DFT results

Compound  expt.  Theory  Remark  Result
P42/mnm NiF2(100) on Fm-3m CaF2(110)  -  r²SCAN+rVV10  -  work of separation 0.73 J/m²; shortest distance across 1.87 Å; interface dipole 1.55 eV
sodium fluoride (100)/calcium peroxide (001) interface  -  r²SCAN+rVV10  -  work of separation 0.697 J/m²; shortest distance across 2.19 Å; interface dipole -1.15 eV
P63/mmc Mg(0001) on Fm-3m LaS(100)  -  r²SCAN+rVV10  -  work of separation 0.879 J/m²; shortest distance across 2.81 Å; contact potential 1.83 eV
Fm-3m BaSe(100) on R3m MoS2(0001)  -  r²SCAN+rVV10  -  work of separation 0.39 J/m²; shortest distance across 3.39 Å; interface dipole -0.51 eV
nickel(111)/calcium oxide (110)  Ni on CaO: work of adhesion 0.697 J/m² (liquid metal, sessile drop)  r²SCAN+rVV10  this method failed a lab check: a work of adhesion's change between two substrates  work of separation 1.67 J/m²; work of adhesion (at most twice the metal's surface energy) 1.67 J/m²; contact angle 109 degrees
molybdenum(110)/O-ended PdCoO₂(0001)  -  r²SCAN+rVV10  this method failed its lab check  work of separation 4.33 J/m²; work of adhesion (at most twice the metal's surface energy) 4.33 J/m²; contact angle 74 degrees
Ga₇Te₁₀(01-12)/rhombohedral barium titanate (11-20) interface  -  r²SCAN+rVV10  -  work of separation 0.60 J/m²; shortest distance across 1.82 Å; interface dipole 0.62 eV
potassium chloride (110)/ErNiSb(110) interface, coincidence cell 2  -  r²SCAN+rVV10  -  work of separation 1.01 J/m²; shortest distance across 2.70 Å; interface dipole -2.32 eV